[r2SCAN] PtCu2Al6 in Immm, #71: formation energy relative to the convex hull = 0.0 meV per atom, cohesive energy = 4.36 eV atom⁻¹, density of states at the Fermi level = 0.31 per eV per atom, unenhanced Sommerfeld coefficient γ = 6.66 mJ/(mol K²), mass per unit volume = 5.50 g/cc, ΔH_f (incl. SOC) = -0.464 eV atom⁻¹
[r2SCAN] Mg5In2Ga2 in Cmce, #64: formation energy relative to the convex hull = 54 meV per atom, cohesive energy = 2.21 eV atom⁻¹, density of states at the Fermi level = 0.42 per eV per atom, unenhanced Sommerfeld coefficient γ = 9.00 mJ/(mol K²), mass per unit volume = 4.13 g/cc
[r2SCAN] Ca3Y2Sb3O14 in C2/m, #12: formation energy relative to the convex hull = 54 meV per atom, cohesive energy = 5.42 eV atom⁻¹, density of states at the Fermi level = 0.22 per eV per atom, unenhanced Sommerfeld coefficient γ = 11.4 mJ/(mol K²), mass per unit volume = 5.13 g/cc, ΔH_f (incl. SOC) = -2.602 eV atom⁻¹
[r2SCAN] Cs2MgU3O12 in R-3m, #166: formation energy relative to the convex hull = 99 meV per atom, cohesive energy = 5.80 eV atom⁻¹, density of states at the Fermi level = 0.55 per eV per atom, unenhanced Sommerfeld coefficient γ = 23.2 mJ/(mol K²), mass per unit volume = 6.12 g/cc, ΔH_f (incl. SOC) = -2.903 eV atom⁻¹
[r2SCAN] Cs2RbZnF6 in Fm-3m, #225: formation energy relative to the convex hull = 0.0 meV per atom, cohesive energy = 3.51 eV atom⁻¹, density of states at the Fermi level = 0.65 per eV per atom, unenhanced Sommerfeld coefficient γ = 15.3 mJ/(mol K²), mass per unit volume = 4.58 g/cc
[r2SCAN] CoRh5Al6 in Immm, #71: formation energy relative to the convex hull = 8 meV per atom, cohesive energy = 5.51 eV atom⁻¹, density of states at the Fermi level = 0.27 per eV per atom, unenhanced Sommerfeld coefficient γ = 7.6 mJ/(mol K²), mass per unit volume = 7.84 g/cc
[r2SCAN] Sr2CuAu6Si in R-3m, #166: formation energy relative to the convex hull = 72 meV per atom, cohesive energy = 3.76 eV atom⁻¹, density of states at the Fermi level = 0.36 per eV per atom, unenhanced Sommerfeld coefficient γ = 8.5 mJ/(mol K²), mass per unit volume = 10.73 g/cc, ΔH_f (incl. SOC) = -0.490 eV atom⁻¹
[r2SCAN] Ca2Cu3 in Cmce, #64: formation energy relative to the convex hull = 10 meV per atom, cohesive energy = 3.27 eV atom⁻¹, density of states at the Fermi level = 0.48 per eV per atom, unenhanced Sommerfeld coefficient γ = 5.65 mJ/(mol K²), mass per unit volume = 4.54 g/cc